## Mg1 Sc4 Y1 in #123
r²SCAN results
Drude plasma frequency: 2.35 eV
rms electron group velocity at EF: 2.46 ×10⁵ m/s
ρ0λ product: 24.1 ×10⁻¹⁶ Ω m²
smallest principal plasma frequency: 1.67 eV
largest principal plasma frequency: 2.62 eV
resistivity × MFP along the best axis: 19.8 ×10⁻¹⁶ Ω m²

## Ge1 Pt2 Si1 in #26
r²SCAN results
Drude plasma frequency: 4.47 eV
rms electron group velocity at EF: 7.37 ×10⁵ m/s
ρ0λ product: 19.4 ×10⁻¹⁶ Ω m²
smallest principal plasma frequency: 4.01 eV
largest principal plasma frequency: 4.73 eV
resistivity × MFP along the best axis: 17.7 ×10⁻¹⁶ Ω m²

## Al2 Sn7 Sr5 in #12
r²SCAN results
Drude plasma frequency: 1.42 eV
rms electron group velocity at EF: 2.73 ×10⁵ m/s
ρ0λ product: 71.6 ×10⁻¹⁶ Ω m²
smallest principal plasma frequency: 1.23 eV
largest principal plasma frequency: 1.67 eV
resistivity × MFP along the best axis: 55.2 ×10⁻¹⁶ Ω m²

## Au4 Zn4 Zr3 in #71
r²SCAN results
Drude plasma frequency: 4.58 eV
rms electron group velocity at EF: 5.49 ×10⁵ m/s
ρ0λ product: 13.3 ×10⁻¹⁶ Ω m²
smallest principal plasma frequency: 2.09 eV
largest principal plasma frequency: 6.64 eV
resistivity × MFP along the best axis: 6.47 ×10⁻¹⁶ Ω m²